Crystal, Space group, Case, Method, Remark, Result
BaCuSi2As3, Pnma, -, DFT-HSE06, -, calculated minimum direct band gap 1.40 eV; calculated E_g^SOC 1.13 eV
magnesium orthotitanate, "P4₁22, #91", "N-on-O substitution (NO), 8d site (0.26, 0.48, 0.98)", DFT-HSE06, further charges may be stable, charge-state transition level (3+/2+) referenced to the VBM 1.31 eV; charge-state transition level (3+/2+) under the CBM 3.92 eV; charge-state transition level (2+/+) referenced to the VBM 1.83 eV; charge-state transition level (2+/+) under the CBM 3.40 eV; charge-state transition level (+/0) referenced to the VBM 1.90 eV; charge-state transition level (+/0) under the CBM 3.33 eV
HP2-silicon disulfide, -, "Cl-on-S substitution (ClS), 4e (0.41, 0.14, 0.58)", r2SCAN with HSE06 band edges, -, number of unpaired electrons per defect of charge +1 0.00; number of unpaired electrons per defect of charge 0 1; number of unpaired electrons per defect of charge -1 0.00
half-Heusler TaCoSn, F-43m, "temperature: 900, bands: hse06, carriers: holes, doping: 19", "AMSET without the carriers' screening of phonons (r2SCAN's bands fitted to HSE06's, with spin-orbit coupling)", -, μ_p at 900 K from AMSET 8 cm² V⁻¹ s⁻¹; second-best-axis μ_p at 900 K computed with AMSET 8 cm² V⁻¹ s⁻¹; relative contribution of polar optical phonons to hole scattering in the pure crystal at 900 K 85 %; inverse hole lifetime due to polar phonons in the impurity-free crystal at 900 K 119.3 per ps; AMSET-calculated mobility at 900 K for a hole concentration of 10¹⁹ cm⁻³ 7 cm² V⁻¹ s⁻¹; AMSET electrical conductivity at 900 K for a hole concentration of 10¹⁹ cm⁻³ 12 S/cm
MnHgBr₃, "C2/m, #12", -, r2SCAN+U+rVV10 shifted to the HSE06 gap, -, n(0) 2.17; high-frequency dielectric constant ε_∞ 4.69; real refractive index (589 nm) 2.28; birefringence in the long-wavelength limit 0.382; birefringence Δn at 589 nm 0.501; V-number 13
BaRh2, Fd-3m, "(100) surface, ending in half a plane of Ba over 2 Rh", DFT-r2SCAN, -, outward displacement of the outermost Ba atoms relative to the slab centre -0.04 Å
K₄H₂O₂BrCl, "Pm, #6", -, DFT-PBEsol, -, mean atomic volume 21.5 Å^3/atom
Pt₃Pd₆CaSr₂, "R3̄m, #166", -, DFT-r2SCAN, -, reflectance at 450 nm 53 %; reflectance at 550 nm 57 %; reflectance at 633 nm 59 %; reflectance at 650 nm 59 %
Li₃FrTe₂, "C2/m, #12", -, r2SCAN+rVV10, -, formation energy relative to the convex hull 18 meV/atom; crystallographic density D_x 4.54 g cm⁻³; formation energy E_f calculated with spin–orbit coupling (SOC) -1.178 eV per atom
Y₂CeCs₃Se₆, "C2/m, #12", -, DFT-HSE06, -, calculated bandgap energy 2.71 eV
LaPt12Cu21Zn2, R-3, -, DFT-r2SCAN, -, rigidity modulus 44 GPa; Young's modulus (Y) 122 GPa
SrN₆, "P2₁/m, #11", +1.5% uniaxial deformation along [100], DFT-r2SCAN, -, mean atomic volume 14.4 Å^3/atom
LaCo3Cu2, P6/mmm, -, DFT-r2SCAN, -, electric field gradient V_zz at La 3.24 ×10²¹ V/m²; EFG asymmetry parameter η at the La site 0.00; La quadrupolar coupling magnitude 16.1 MHz; frequency of the uppermost La NQR line 3.46 MHz; electric field gradient V_zz at Co 4.56 ×10²¹ V/m²; EFG asymmetry parameter η at the Co site 0.37
VCaTlF₆, "Imma, #74", -, r2SCAN+U, -, local magnetic moment on V 1.52 Bohr magnetons
CoBaNaH₆, "F4̄3m, #216", "Y-on-Ba substitution (YBa), substitution level 1/4", DFT-r2SCAN, -, lattice parameter along the a axis 7.359 Å; mean dopant–neighbour distance over the 12 closest atoms 2.403 Å; ΔV_atom/V_atom -8.269 %
ScCoNiP2, I-4m2, -, DFT-r2SCAN, -, mean Bader effective charge Q_B of Sc 1.61 e; mean Bader effective charge Q_B of Co 0.03 e; mean Bader effective charge Q_B of Ni -0.05 e; mean Bader effective charge Q_B of P -0.80 e
Ga₄PtBa, "Pmma, #51", -, DFT-r2SCAN, -, interband contribution to ε_2 at 0.5 eV 36; interband contribution to ε_2 at 0.75 eV 31; interband contribution to ε_2 at 1 eV 30; interband contribution to ε_2 at 1.25 eV 33; interband contribution to ε_2 at 1.5 eV 26; interband contribution to ε_2 at 2 eV 21
bismuth oxysulfide, "P3̄m1, #164", (0001) plane strained biaxially by +1%, PET-OMat-S (machine-learned potential), -, mean atomic volume 19.0 Å^3/atom
CuRbF₅, "P4/mmm, #123", -, DFT-r2SCAN, -, mean atomic volume 16.4 Å^3/atom
Al₃Fe₂Y, "Cmcm, #63", -, DFT-r2SCAN, -, local magnetic moment on Y -0.08 Bohr magnetons; local magnetic moment on Fe 2.11 Bohr magnetons
Na4Ra3P4, Immm, -, r2SCAN+rVV10, -, electron effective mass m* 0.50 m0
C16H15BrN2O2, Cc, -, r2SCAN+rVV10, -, electric field gradient V_zz at Br 74.8 ×10²¹ V/m²; EFG asymmetry parameter η at the Br site 0.06; Br quadrupolar coupling magnitude 559 MHz; frequency of the uppermost Br NQR line 279 MHz
UAg₃I₂Cl₆, "C2/m, #12", -, r2SCAN+U shifted to the HSE06 gap, -, calculated blueshift of the absorption onset from the bandgap 0.13 eV; lowest photon energy with direct absorption coefficient α_dir ≥ 10 μm⁻¹ 2.13 eV; α_dir(589 nm) 7.8 per μm; ideal PCE at 0.5 μm absorber thickness (direct transitions only) 21.2 %
Sn2NiF6, P-3, -, DFT-r2SCAN, -, ΔE_f -2.26 eV per atom